DFT results

- Na2LuCO7P in P2_1/m: r²SCAN calculated least direct gap 5.16 eV
- InPt3Sb2 in Cmcm: r²SCAN plasma frequency 5.22 eV, rms Fermi velocity 7.82 ×10⁵ m/s, resistivity times mean free path 15.1 ×10⁻¹⁶ Ω m², lowest plasma frequency 4.87 eV, highest plasma frequency 5.56 eV, resistivity times mean free path along best axis 12.7 ×10⁻¹⁶ Ω m²
- Hg2AsCl in Pmma: r²SCAN+SOC valence spin splitting 0.00 meV, valence spin splitting coefficient α 0.00 eV Å, conduction spin splitting 0.00 meV, conduction spin splitting coefficient α 0.00 eV Å
- InPd3 in Pm-3m: LDA lowest optical phonon at the zone centre (negative if imaginary) 128.3 cm⁻¹
- BiScCa in P4/nmm: r²SCAN density 5.66 g/cm³, energy above competing phases 39 meV/atom, cohesive energy 3.58 eV/atom, states at Fermi level 0.70 per eV per atom
- CuAu5 in C2/m: r²SCAN electrons per atom (filled shells, Cu 3d) 9.8, band centre from the Fermi level (filled shells, Cu 3d) -2.33 eV, electrons per atom (filled shells, Au 5d) 9.8, band centre from the Fermi level (filled shells, Au 5d) -4.42 eV
- amorphous Fe0.51Co0.36Nb0.13: r²SCAN (remark: a learned potential made the glass) density 8.274 g/cm³, mean coordination 12.735, mean bond length 2.617 Å, formation energy 0.083 eV/atom
- Na2Ni7O14 in P-1: r²SCAN+U calculated least direct gap 0.79 eV